Computed values

We ran DFT (r2SCAN) on PdAl with Au on 4 of 12 Pd sites and found that its volume change on forming from the elements is -5.74 %, its heat of formation is -0.755 eV/atom and its energy above competing phases is 0.0031 eV/atom.
When 4H-aluminum nitride (AlN) is calculated with DFT (r2SCAN), the vibrational entropy (50 K) is 0.2 J/(mol K), the vibrational entropy (100 K) is 2.0 J/(mol K), the vibrational entropy (200 K) is 10.0 J/(mol K), the vibrational entropy (298 K) is 19.6 J/(mol K), the vibrational entropy (600 K) is 45.6 J/(mol K) and the vibrational entropy (1000 K) is 68.8 J/(mol K). In experiments on AlN (wurtzite, P63mc), the standard entropy is 20 J/(mol K) (298 K).
When chalcopyrite AgAlS2 (I-42d) is calculated with DFT (r2SCAN), the vibrational entropy (50 K) is 20.8 J/(mol K), the vibrational entropy (100 K) is 47.6 J/(mol K), the vibrational entropy (200 K) is 92.0 J/(mol K), the vibrational entropy (298 K) is 124.8 J/(mol K), the vibrational entropy (600 K) is 189.6 J/(mol K) and the vibrational entropy (1000 K) is 239.6 J/(mol K).
When non-crystalline AlMgON (43.2 at.% Al, 2.8 at.% Mg, 27 at.% O and 27 at.% N) is calculated with r²SCAN+rVV10 (remark: a learned potential made the glass), the vibrational entropy at 300 K is 1.48 k_B per atom and the zero-point energy is 92.7 meV/atom.
We ran DFT (r2SCAN) on Ca7In3N2 (No. 65) and found that its energy above hull is 19 meV/atom, its cohesive energy is 3.40 eV/atom, its states at Fermi level is 0.46 per eV per atom, its unenhanced Sommerfeld coefficient is 13.0 mJ/(mol K²) and its density is 3.68 g/cm³.
When Nb6CrRh (No. 139) is calculated with DFT (r2SCAN), the energy above hull is 109 meV/atom, the cohesive energy is 6.00 eV/atom, the states at Fermi level is 0.69 per eV per atom, the unenhanced Sommerfeld coefficient is 12.96 mJ/(mol K²) and the density is 8.87 g/cm³.
We ran PBEsol+DMFT on Hf3V3GeSi2 (No. 189) and found that its electronic heat capacity coefficient γ is 69.300 mJ/(mol K²).
We ran DFT (r2SCAN) on Sc4Rh2PtGa (No. 166) and found that its energy above hull is 54 meV/atom, its cohesive energy is 5.44 eV/atom, its states at Fermi level is 0.47 per eV per atom, its unenhanced Sommerfeld coefficient is 8.80 mJ/(mol K²), its density is 7.76 g/cm³ and its formation energy with spin-orbit coupling is -0.996 eV/atom.
When LaNiCu (P-6m2) is calculated with DFT (r2SCAN), the energy above hull is 18 meV/atom, the cohesive energy is 4.38 eV/atom, the states at Fermi level is 0.65 per eV per atom, the unenhanced Sommerfeld coefficient is 4.56 mJ/(mol K²) and the density is 7.29 g/cm³.
We ran r²SCAN+U on Mg4MnO5 (No. 12) and found that its isochoric heat capacity (50 K) is 8 J/(mol K), its isochoric heat capacity (100 K) is 51 J/(mol K), its isochoric heat capacity (200 K) is 144 J/(mol K), its isochoric heat capacity (298 K) is 190 J/(mol K), its isochoric heat capacity (600 K) is 232 J/(mol K) and its isochoric heat capacity (1000 K) is 243 J/(mol K).
When Y2ScZrAs4 (P2/m) is calculated with DFT (r2SCAN), the energy above hull is 11 meV/atom, the cohesive energy is 5.31 eV/atom, the states at Fermi level is 0.23 per eV per atom, the unenhanced Sommerfeld coefficient is 4.32 mJ/(mol K²) and the density is 5.70 g/cm³.
We ran PBEsol+DMFT on Co2NiAg3 (No. 156) (biaxial ε_∥ = +1%, (0001) plane) and found that its electronic heat capacity coefficient γ is 138.54 mJ/(mol K²).
We ran DFT (r2SCAN) on Hf3FePd12 (P4/mmm) and found that its energy above hull is 0.0 meV/atom, its cohesive energy is 5.27 eV/atom, its states at Fermi level is 0.10 per eV per atom, its unenhanced Sommerfeld coefficient is 3.7 mJ/(mol K²), its density is 12.55 g/cm³ and its formation energy with spin-orbit coupling is -0.709 eV/atom.
When Ti5Ir4Pd (No. 123) is calculated with DFT (r2SCAN), the energy above hull is 25 meV/atom, the cohesive energy is 6.46 eV/atom, the states at Fermi level is 0.84 per eV per atom, the unenhanced Sommerfeld coefficient is 19.8 mJ/(mol K²), the density is 12.31 g/cm³ and the formation energy with spin-orbit coupling is -0.855 eV/atom.
We ran r²SCAN, harmonic, at constant volume on Zr14N19 (No. 12) and found that its harmonic heat capacity at 298 K by r2SCAN is 624 J/(mol K).
When MgZrIrCo (F-43m) is calculated with PBEsol+DMFT, the electronic heat capacity coefficient γ is 2.800 mJ/(mol K²).
When LaPd3B (Pm-3m) is calculated with PBEsol+DMFT, the electronic heat capacity coefficient γ is 8.655 mJ/(mol K²).
When MgCr2SnSe6 (R3) is calculated with DFT (r2SCAN), the isochoric heat capacity (50 K) is 71 J/(mol K), the isochoric heat capacity (100 K) is 159 J/(mol K), the isochoric heat capacity (200 K) is 219 J/(mol K), the isochoric heat capacity (298 K) is 235 J/(mol K), the isochoric heat capacity (600 K) is 246 J/(mol K) and the isochoric heat capacity (1000 K) is 248 J/(mol K).
We ran PBEsol+DMFT on MoPt5Cu4 (P4/mmm) and found that its electronic heat capacity coefficient γ is 17.30 mJ/(mol K²).
When Ba2Ga7Sn (No. 115) is calculated with DFT (r2SCAN), the energy above hull is 18 meV/atom, the cohesive energy is 3.20 eV/atom, the states at Fermi level is 0.26 per eV per atom, the unenhanced Sommerfeld coefficient is 6.1 mJ/(mol K²), the density is 6.21 g/cm³ and the formation energy with spin-orbit coupling is -0.479 eV/atom.
When Y4Se3S2 (No. 12) is calculated with r²SCAN+rVV10, the energy above hull is 36 meV/atom, the cohesive energy is 5.74 eV/atom, the states at Fermi level is 0.34 per eV per atom, the unenhanced Sommerfeld coefficient is 7.29 mJ/(mol K²) and the density is 4.80 g/cm³.
We ran PBEsol+DMFT on CuNb2Sb3 (No. 115) and found that its electronic heat capacity coefficient γ is 10.002 mJ/(mol K²).
We ran DFT (r2SCAN) on Ca2Pd3In (No. 166) and found that its energy above hull is 0.0 meV/atom, its cohesive energy is 3.90 eV/atom, its states at Fermi level is 0.45 per eV per atom, its unenhanced Sommerfeld coefficient is 6.42 mJ/(mol K²) and its density is 7.03 g/cm³.
We ran r²SCAN+U on BaNi(SeO3)2 (No. 15) and found that its isochoric heat capacity (50 K) is 54 J/(mol K), its isochoric heat capacity (100 K) is 106 J/(mol K), its isochoric heat capacity (200 K) is 162 J/(mol K), its isochoric heat capacity (298 K) is 193 J/(mol K), its isochoric heat capacity (600 K) is 230 J/(mol K) and its isochoric heat capacity (1000 K) is 242 J/(mol K).